Computed values

Within r2SCAN, Pd2FeTe2 (space group Ibam, #72) (no spin) is found to have a density ρ of 9.47 g/cm3, a cohesive energy Ec of 3.59 eV/atom and a total density of states (TDOS) at EF of 0.541 per eV per atom.

Within r2SCAN, ScZr3 (space group Pm-3m, #221) (remark: doubtful) is found to have an electrical resistivity at 300 K of 78.0 micro-ohm cm.

Within r²SCAN+U+rVV10, MnRb2Br4 (space group I4/mmm, #139) is found to have a V/N of 33.9 A^3/atom.

Within linear response in r²SCAN, Be3CuMo2 (space group R-3m, #166) is found to have an EPC constant λ calculated with r2SCAN of 0.40.

VGeSi (space group P4/nmm, #129) was studied in PBEsol, where its lowest zone-center optical phonon frequency (negative if imaginary) equals 157.1 cm^-1, its basal-plane resistivity due to electron-phonon scattering at 300 K equals 11.42 micro-ohm cm, its phonon-limited electrical resistivity ρc at 300 K equals 16.61 micro-ohm cm, its total EPC strength λ equals 0.229 and its electron mean free path at 300 K equals 10.19 nm.

NaFeO2 (space group C2/c) was studied in r²SCAN+U, where its density ρ equals 3.28 g/cm3 and its formation energy with respect to competing phases equals 56 meV per atom. As measured, NaFeO2 (phase not stated) has a density of 4.05 g/cm³.

Within r2SCAN, FeLaN2 (space group I-42d, #122) is found to have a largest local moment of 3.22 μB, a volume magnetization μ0M of 0.00 T and a min(E_non-FM) − EFM of -491.2 meV per magnetic atom.

Within PBE, C15 Cr2Hf is found to have a density ρ of 10.52 g/cm3, a formation energy with respect to competing phases of -84 meV per atom, a cohesive energy Ec of 4.98 eV/atom and a total density of states (TDOS) at EF of 0.57 per eV per atom. Experimentally, Cr2Hf (C14, P63/mmc) has a density of 10.2 g/cm³.

Within r2SCAN, NaSb2 (space group C2/m, #12) is found to have a r2SCAN high-frequency relative permittivity of 15.53.

Within r²SCAN+rVV10, cubic potassium hexabromopalladate is found to have a density ρ of 4.18 g/cm3 and a cohesive energy Ec of 2.79 eV/atom.

Zn2SeS (space group P-4m2, #115) was studied in PBE, where its V/N equals 21.7 A^3/atom.

Ga6Co7Ge2 (space group R-3m, #166) was studied in r2SCAN, where its formation energy equals -0.13 eV/atom.

Ba2OBr2 (space group Ibam, #72) was studied in r²SCAN+rVV10, where its V/N equals 30.9 A^3/atom.

Within PBE, the point defect Pd_Sc (q = 0) in L12 Pd3Sc (32-atom cell) (remark: doubtful) is found to have a density of states within about 0.4 eV of the Fermi energy of 0.690 states/eV per atom.

cesium manganese(II) hexacyanoferrate(II) (Cs2MnFe(CN)6) (space group Fm-3m, #225) was studied in r²SCAN+rVV10, where its bulk modulus B equals 58 GPa.

Within r2SCAN, LuPd2Al (space group P63/mmc) is found to have a net spin moment of 0.00 μB per atom.

PbFCl-type EuIF was studied in r²SCAN+rVV10 (remark: the magnetic order is undecided), where its net spin moment equals 2.33 μB per atom.

Be3CuTi2 (space group R-3m, #166) was studied in LDA, where its net spin moment equals 0.32 μB per atom. As measured, TiBe1.5Cu0.5 (alloy, Fd-3m) has a saturation moment per atom of 0.08 μB (from spontaneous magnetization).

KAs4O6Br (space group P6/mmm, #191) was studied in vdW-DF-cx, where its net spin moment equals 0.00 μB per atom.

Fe4NbTi (space group F-43m, #216) was studied in r2SCAN, where its net spin moment equals 1.21 μB per atom.

CsLiPbO3 (space group P21/m) was studied in r²SCAN+rVV10, where its bulk modulus B equals 55 GPa.

CuAu-ordered GaInP2 (space group P-4m2, #115) (+2% biaxial strain in the (001) plane) was studied in PBEsol, where its strain perpendicular to the (001) plane equals -2.038 %.

Within HSE06@PBE, wurtzite zinc(II) sulfide (space group P6_3mc, #186) (+2.25% biaxial strain in the (0001) plane, other dimensions held) is found to have a calculated minimum direct band gap of 3.278 eV. Experimentally, unstrained ZnS (2H, P63mc) has a band gap of 3.91 eV (2 K, gap at Gamma).

Ga3Mg (space group I4/mmm, #139) was studied in PBE, where its formation energy equals -0.08 eV/atom.